Calculated properties

| Formula | Symmetry | System | Theory | E$_{RPBE}$(compound) − E$_{RPBE}$(competing-phase mixture) [meV per atom] |
|---|---|---|---|---|
| MnNSbU | P4/nmm, tetragonal | compare: mixture | RPBE against the same mixture | 60 |